r2SCAN+rVV10 run on VBaTlS4 in #11 finished: volume of the unit cell (Z = 2) = 380.4 Å³
MACE-MPA-0 (machine-learned potential) run on Pt4Ru in #87 finished: unit-cell volume (Z = 2) = 152.2 Å³, volume per atom = 15.22 Å³
PBE run on Ta3NaN4 in #164 finished: volume of the conventional unit cell = 91.04 Å³, number of atoms in the cell = 8
PBE run on In3NAs2 in #119 finished: unit cell volume = 291.8 Å³, number of atoms in the cell = 12